At the r2SCAN meta-GGA level, AlCo$_3$Mn$_4$ in Amm2 shows a net moment of 10.0 μB/formula unit.
At the r2SCAN meta-GGA level, NbTlO$_4$ in P2/c shows a net moment of 0.00 μB/formula unit.
According to DFT (PBEsol), Mn3B4 in Immm has a net moment of 1.96 μB/formula unit.
At the r2SCAN meta-GGA level, HfZnTeO$_6$ in P312 shows a net moment of 0.00 μB/formula unit.
According to r2SCAN meta-GGA, ZnCdS$_2$ in I$\bar{4}$2d has a net moment of 0.00 μB/formula unit.
At the r2SCAN meta-GGA level, Be6Si5O12 in I-43m shows a net moment of 0.00 μB/formula unit.
At the r2SCANh level, TaYbBa$_2$O$_6$ in Fm$\bar{3}$m shows a net moment of 1.0 μB/formula unit.
At the HSEsol level, Cs$_3$Sb$_2$I$_9$ in P$\bar{3}$m1 shows a net moment of 0.00 μB/formula unit.